Task: estimate the r2SCAN+rVV10 and HSE06 result for CrS<sub>6</sub>F<sub>2</sub> (C2/m) (remark: has imaginary modes).
Answer: ion-clamped dielectric constant 4.30, refractive index n 2.07, n<sub>max</sub> − n<sub>min</sub> 0.301, normal-incidence reflectance below the band gap 0.122, α<sub>e</sub> 20.8 Å³ per formula unit and highest polar LO phonon frequency 464 cm^-1

Task: estimate the HSE06 result for MgCdTe2 (Pmc21).
Answer: calculated electronic band gap 2.42 eV

Task: estimate the PBE result for Pd<sub>3</sub>Si (Pnma).
Answer: mean atomic volume 14.8 Å³/atom

Q: What does r2SCAN with HSE06 band edges give for an Al substitutional on Mg in ordered Mg<sub>0.125</sub>Cd<sub>0.875</sub>O (P3m1) (defect formation energy minimized over growth conditions) (remark: Its formation energy is below zero at every Fermi level, so either the crystal takes up this defect in bulk, or a competing phase that would limit it isn't listed)?
A: The defect formation energy at mid-gap is -1.63 eV.